crystal	symmetry	functional	remark	result
P2PuTh	R-3m	DFT-r2SCAN	-	volume of the conventional unit cell (hexagonal axes, Z = 3) 293.9 Å³
In6P5Sb	P3m1	MS-B86bl	-	unit cell volume 331.8 Å³; number of formula units Z 1; volume per atom 27.65 Å³
Al4AsP2Sb	Pmm2	DFT-PBEsol	-	unit cell volume 184.4 Å³; number of formula units Z 1
CGePbSi8Sn	P1	DFT-PBEsol	-	unit cell volume 245.1 Å³; number of formula units Z 1; volume per atom 20.43 Å³
NSnSr	P4/nmm	DFT-PBEsol	-	unit cell volume 123.7 Å³; number of formula units Z 2; volume per atom 20.62 Å³
CaMoF6	Fm-3m	r2SCAN+U	-	conventional cell volume (32 atoms) 597.8 Å³
CuLuSn	P6_3/mmc	r2SCAN+SOC	-	volume of the conventional unit cell 122.8 Å³; number of atoms in the cell 6
dibarium trisilicate	C2/m	DFT-PBEsol	-	volume of the conventional unit cell (26 atoms) 350.8 Å³
HfAu2In	P4/mmm	DFT-HSE06	-	unit cell volume (4 atoms) 78.86 Å³
O12YZr5	P1	DFT-r2SCAN	-	volume of the unit cell 212.2 Å³; number of formula units Z 1
Mo2SbS2	P21/m	DFT-PBE	-	unit-cell volume (10 atoms) 193.2 Å³
BaGa2SnSe6	P1	r2SCAN+rVV10	-	volume of the conventional unit cell (20 atoms) 554.0 Å³; volume per atom 27.70 Å³
FePdZr2	P4/mmm	PET-OMat-S (machine-learned potential)	doubtful: it relaxed to a cell whose proportions differ from the given one's by over 8%	unit-cell volume 69.25 Å³; number of atoms in the cell 4; volume per atom 17.31 Å³
chromium monoarsenide	Pnma	DFT-PBEsol	-	unit cell volume 115.7 Å³; number of formula units Z 4
Zr5Mn4Pt	P4/mmm	DFT-r2SCAN	-	unit cell volume (10 atoms) 188.0 Å³
Co4InTi5	P4/mmm	DFT-r2SCAN	-	unit cell volume 145.2 Å³; number of formula units Z 1
hexagonal manganese monoantimonide	-	SevenNet-l3i5 (machine-learned potential)	not the ground state	conventional cell volume 81.47 Å³; number of atoms in the cell 4
HfMoN	P4/nmm	DFT-r2SCAN	-	conventional cell volume (Z = 2) 78.84 Å³; volume per atom 13.14 Å³
Cu2RbSe2	I4/mmm	r2SCAN+rVV10	-	cell volume V 219.7 Å³; number of formula units Z 2
PdSSe	Pca2_1	PET-OMAD-S (machine-learned potential)	-	volume of the unit cell (12 atoms) 237.2 Å³
B8FNSc6	P3m1	DFT-PBEsol	-	conventional cell volume (16 atoms) 169.3 Å³
Cu4Hf3O8	R-3m	DFT-r2SCAN	-	unit cell volume (hexagonal axes) 624.6 Å³; number of atoms in the cell 45
InNi2Ti	Fm-3m	r2SCAN+rVV10	-	volume of the conventional unit cell (16 atoms) 221.0 Å³
As2F8Sr	C2/m	SevenNet-l3i5+D3(BJ) (machine-learned potential)	-	unit cell volume 323.3 Å³; number of atoms in the cell 22